Simulation summary

Compound	Symmetry	Theory	Remark	Result
Mn2NCl	R-3m	PBEsol	not the ground state	magnetic moment per formula unit 5.45 μB
Ca3Ga2N4	C2/c	HSE06	-	total spin moment 0.00 μB/formula unit
Ba2CuZrN3	P-1	r²SCAN	-	magnetic moment 0.00 μB per formula unit
FeNbGe2	P4/nmm	HSE06	other calculations of this phase find no net moment	magnetic moment per formula unit 3.05 μB
TiFe2Ga	Fm-3m	r²SCAN	doubtful	magnetic moment 3.61 μB per formula unit
Tl2Pb2FeO6	I4/mmm	vdW-DF-cx	another spin order may be lower	net magnetic moment 3.47 μB per formula unit
ThCuSi	P-6m2	r²SCAN	-	total spin moment 0.58 μB per formula unit
Re2TcB4C	P-6m2	r²SCAN	-	net magnetic moment 0.00 μB/formula unit
FeNiGa2	P4/mmm	r²SCAN	-	net magnetisation 0.00 μB per formula unit
RhTc2O6	P-31m	r²SCAN	-	net moment per formula unit 0.00 μB
CoNSe	C2/m	r²SCAN+rVV10	-	total spin moment 0.00 μB per formula unit
K2Ba2V3F12	P3	r²SCAN+rVV10	the magnetic order is undecided	net moment 3.00 μB/formula unit